Calculated properties

ordered Ga₀.₂Al₀.₈P [Cmc2₁, no. 36] (temperature: 300, grain: 20) was studied in r²SCAN+rVV10, where its lattice thermal conductivity along c at 300 K by the Boltzmann equation in r2SCAN equals 44.64 W/(m K).
KNiF₅ [Pna2₁, no. 33] (temperature: 300) was studied in r²SCAN, where its lattice thermal conductivity along c at 300 K by the Boltzmann equation in r2SCAN equals 0.66 W/(m K).
ScAlCO [R-3m, no. 166] (temperature: 300) was studied in r²SCAN, where its lattice thermal conductivity along c at 300 K by the Boltzmann equation in r2SCAN equals 17.07 W/(m K).
Within r²SCAN, gallium monoxide (GaO) [Pbca, no. 61] (temperature: 300) is found to have a lattice thermal conductivity along c at 300 K by the Boltzmann equation in r2SCAN of 25.41 W/(m K).
MgBe₄S₅ [P2₁, no. 4] (temperature: 300) was studied in r²SCAN+rVV10, where its lattice thermal conductivity along c at 300 K by the Boltzmann equation in r2SCAN equals 26.62 W/(m K).
beta-gallia (temperature: 300) was studied in r²SCAN, where its lattice thermal conductivity along c at 300 K by the Boltzmann equation in r2SCAN equals 17.06 W/(m K). In the lab, Ga2O3 (C2/m) shows a thermal conductivity of 21 W/(m K) (β).
Within r²SCAN, Pa2O5 [R-3m] (temperature: 300) is found to have a lattice thermal conductivity along c at 300 K by the Boltzmann equation in r2SCAN of 6.92 W/(m K).
Within r²SCAN, rutile hafnium dioxide (temperature: 300, grain: 20) is found to have a lattice thermal conductivity along c at 300 K by the Boltzmann equation in r2SCAN of 34.47 W/(m K). Experimentally, HfO2 (phase not stated) has a thermal conductivity of 1.7 W/(m K) (typical insulator ceramic).
Within r²SCAN, PtSnS [P2₁3, no. 198] (temperature: 300) is found to have a lattice thermal conductivity along c at 300 K by the Boltzmann equation in r2SCAN of 12.51 W/(m K) and a rise in the lattice thermal conductivity in r2SCAN at 300 K with one isotope of each element of 3.4 %.
Within r²SCAN, Cu₂CdSiTe₂Se₂ [C2, no. 5] (temperature: 300) is found to have a lattice thermal conductivity along c at 300 K by the Boltzmann equation in r2SCAN of 3.63 W/(m K).
ordered CdSe₀.₅S₀.₅ [P-4m2, no. 115] (temperature: 300, grain: 50) was studied in r²SCAN, where its lattice thermal conductivity along c at 300 K by the Boltzmann equation in r2SCAN equals 8.49 W/(m K) and its share of the lattice thermal conductivity in r2SCAN at 300 K that is left in grains of 50 nm equals 30 %.
ordered AgIn₀.₅Ga₀.₅Te₁.₅Se₀.₅ [P1, no. 1] (temperature: 300) was studied in r²SCAN, where its lattice thermal conductivity along c at 300 K by the Boltzmann equation in r2SCAN equals 1.15 W/(m K).
Within r²SCAN, CaPt₃O₆ [Cmmm, no. 65] (temperature: 300) is found to have a lattice thermal conductivity along c at 300 K by the Boltzmann equation in r2SCAN of 50.54 W/(m K).
Within r²SCAN, ZnBe3Se4 [P-43m] (temperature: 300) is found to have a lattice thermal conductivity along c at 300 K by the Boltzmann equation in r2SCAN of 28.09 W/(m K).
Within r²SCAN+rVV10, ZrSnSe₄ [P-3m1, no. 164] (temperature: 300) is found to have a lattice thermal conductivity along c at 300 K by the Boltzmann equation in r2SCAN of 1.33 W/(m K).